DFT results

| Formula | Symmetry | Method | Energy above hull [meV/atom] | Cohesive energy [eV/atom] | Density [g/cm³] |
|---|---|---|---|---|---|
| C8H20Br2CoO6 | P-1 | r2SCAN+rVV10 | 161 | 4.10 | 2.08 |